DFT results

Y3Fe8Ni (space group R-3m)
functional: DFT (r2SCAN)
logarithmic volume derivative of the magnetic moment: 0.72
B: 109 GPa

NiPtZn2 (space group Fm-3m, cubic)
functional: DFT (r2SCAN)
closest Ni–Zn contact distance: 2.57 Å
closest Pt–Zn contact distance: 2.57 Å

6H-CaAlSi
functional: DFT (r2SCAN)
L* value: 70
a*: -4
color parameter b*: 1
metric chroma C*ab: 4

Pb3GeO5 (space group P21), holes
functional: r2SCAN+SOC
thermoelectric power at 600 K and a carrier density of 1e+18 cm⁻³: 695 μV/K
thermoelectric power at 600 K and a carrier density of 1e+19 cm⁻³: 497 μV/K
thermoelectric power at 600 K and a carrier density of 1e+20 cm⁻³: 303 μV/K
thermoelectric power at 600 K and a carrier density of 1e+21 cm⁻³: 130 μV/K

Fm-3m Ag (111) on a P-6m2 GaSe (0001) substrate
functional: r2SCAN+rVV10
remark: this method failed a lab check: work of separation
work of separation per unit area: 0.514 J/m2

Ta5GaSn2 (001) (space group I4/mcm, tetragonal)
functional: DFT (r2SCAN)
γ_surf: 1.95 J/m2

YPt2Ge (space group Pnma, orthorhombic), indium substituting for germanium (InGe), 1 out of 8
functional: r2SCAN-L
remark: doubtful: it includes the strain energy of another functional's geometry
substitutional energy: 0.54 eV

Co2B (space group I4/mcm, tetragonal), biaxially strained by +0.8% in the (001) plane
functional: DFT (r2SCAN)
calculated band gap: 0.00 eV
lab value: unstrained Co2B (I4/mcm): band gap = 0 eV (a metal, no gap)

BaHfN2 (space group P4/nmm), at 600 K
functional: DFT (r2SCAN)
third- to second-order force ratio F3/F2 in percent at classical thermal displacements: 20
percent of heat-carrying phonon scattering due to four-phonon processes: 18
percent of lattice heat conduction due to interband phonon tunneling: 9

Na2CdCoO4 (space group I-4, tetragonal)
functional: r2SCAN+U
convex hull distance ΔE_hull: 109 meV atom⁻¹
ρ_calc: 4.52 g/cm^3

Zr6Fe2In (space group Immm, orthorhombic)
functional: DFT (r2SCAN)
maximum local spin magnetic moment μ_spin within a sphere: 2.07 Bohr magnetons

a-HfO2/largely disordered Pd3Ba interface, with 4.5 interfacial O atoms per nm²
functional: r2SCAN with HSE06 band edges
remark: a learned potential made the glass; doubtful
EF − Ev at the interface: 3.249 eV